According to r2SCAN, Ba2Sn3O8 (No. 12) (T = 300 K) has a median MFP of heat-carrying phonons of 62 nm, a median vg (heat carriers) of 2.6 km/s and a median heat-carrier lifetime of 20 ps.

At the r2SCAN level, Au3SnP7 (No. 11) (T = 600 K) shows a median MFP of heat-carrying phonons of 16 nm, a median vg (heat carriers) of 2.2 km/s and a median heat-carrier lifetime of 6.6 ps.

At the r²SCAN+rVV10 level, LaYSe3 (No. 62) (T = 300 K) shows a median MFP of heat-carrying phonons of 14 nm, a median vg (heat carriers) of 2.2 km/s and a median heat-carrier lifetime of 6.1 ps.

According to r2SCAN, Cr4SnS8 (No. 216) (T = 300 K) has a median MFP of heat-carrying phonons of 140 nm, a median vg (heat carriers) of 2.8 km/s and a median heat-carrier lifetime of 47 ps.

At the r2SCAN level, marcasite-type NiSe2 (Pnnm) (at 600 K) shows a median MFP of heat-carrying phonons of 12 nm, a median vg (heat carriers) of 2.3 km/s and a median heat-carrier lifetime of 5.6 ps.

At the r²SCAN+U level, cubic Cr3B7O13I boracite (T = 300 K) shows a median MFP of heat-carrying phonons of 48 nm, a median vg (heat carriers) of 3.8 km/s and a median heat-carrier lifetime of 17 ps.

According to r2SCAN, CuGaTeS (No. 24) (T = 600 K) has a median MFP of heat-carrying phonons of 47 nm, a median vg (heat carriers) of 2.2 km/s and a median heat-carrier lifetime of 20 ps.

At the r²SCAN+rVV10 level, Ga2SiTe (No. 122) (T = 600 K) shows a median MFP of heat-carrying phonons of 74 nm, a median vg (heat carriers) of 2.2 km/s and a median heat-carrier lifetime of 29 ps.

According to r2SCAN, AlB2-type ZrB2 (No. 191) (T = 300 K) has a median MFP of heat-carrying phonons of 280 nm, a median vg (heat carriers) of 5.3 km/s and a median heat-carrier lifetime of 48 ps.

According to r2SCAN, Sr3Ta2O8 (No. 15) (T = 300 K) has a median MFP of heat-carrying phonons of 58 nm, a median vg (heat carriers) of 2.6 km/s and a median heat-carrier lifetime of 17 ps.

According to r2SCAN, MnSc2Se4 (No. 227) (T = 300 K) has a median MFP of heat-carrying phonons of 110 nm, a median vg (heat carriers) of 2.2 km/s and a median heat-carrier lifetime of 38 ps.

According to r2SCAN, BaNd2ZnO5 (I4/mcm) (at 300 K) has a median MFP of heat-carrying phonons of 18 nm, a median vg (heat carriers) of 2.6 km/s and a median heat-carrier lifetime of 6.5 ps.

At the r2SCAN level, NaVO2F2 (P21) (at 300 K) shows a median MFP of heat-carrying phonons of 3.1 nm, a median vg (heat carriers) of 2.7 km/s and a median heat-carrier lifetime of 1.2 ps.

At the r2SCAN level, RbNdO2 (No. 166) (T = 600 K) shows a median MFP of heat-carrying phonons of 5.4 nm, a median vg (heat carriers) of 2.5 km/s and a median heat-carrier lifetime of 2.9 ps.

At the r²SCAN+U level, SrMn(BO3)2 (No. 148) (T = 300 K) shows a median MFP of heat-carrying phonons of 45 nm, a median vg (heat carriers) of 3.7 km/s and a median heat-carrier lifetime of 12 ps.

At the r²SCAN+U level, Ni3Se4O10Cl2 (No. 12) (T = 300 K) shows a median MFP of heat-carrying phonons of 12 nm and a median vg (heat carriers) of 2.4 km/s.